Computed values

1. C1 N4 Si2 (P63/m), element: C: BSE on r2SCAN BSE core-exciton binding energy of the first C K-edge peak 3.8 eV, linear dichroism in C K-edge XAS 17.30 Mb
2. Bi2 Br1 S4 Sb1 (C2/m): r2SCAN+rVV10 Bi–S nearest-neighbor distance 2.70 Å, Sb–S nearest-neighbor distance 2.73 Å, Bi–Br nearest-neighbor distance 3.25 Å